Within DFT (r2SCAN), half-Heusler HfIrSb (F-43m) is found to have a ΔH_f of -1.0 eV/atom.
Na2SnS3 (C2/m) was studied in DFT (r2SCAN), where its atomic volume equals 21 Å^3/atom.
C2LaNi (Amm2) was studied in DFT (r2SCAN), where its ΔH_f equals -0.3 eV/atom.
CsSe5Ta (Cmc21) was studied in hybrid DFT (HSE06), where its theoretical lowest direct bandgap equals 1.51 eV.
N_O in K2O6SbTa (Fm-3m) (1 of 24 replaced) was studied in DFT (LDA), where its theoretical largest E_g near the Fermi energy equals 1.626 eV and its theoretical E_gap (HOMO-LUMO) equals 0.000 eV.
CHfNZr (P4/mmm) was studied in DFT-PBE (remark: without LO-TO splitting), where its highest-frequency Γ mode without LO–TO splitting equals 537 cm^-1.
A freestanding sheet of Te2Zr (P-3m1) (3 monolayers) was studied in PBE+D3(BJ), where its cleaving energy equals 0.6 J m-2.
Within DFT (r2SCAN), GeO8Si3 (C2) is found to have a D_calc of 2.75 g/cc, a decomposition energy (negative if stable) of 29 meV/atom and an E_coh per atom of 6.08 eV/atom.